Simulation summary

ScSn$_{2}$ (space group Cmmm) / DFT-r2SCAN / states at Fermi level with spin-orbit coupling: 0.39 per eV per atom
Pt$_{3}$Sb (space group I4/mmm) / DFT-r2SCAN / states at Fermi level with spin-orbit coupling: 0.18 per eV per atom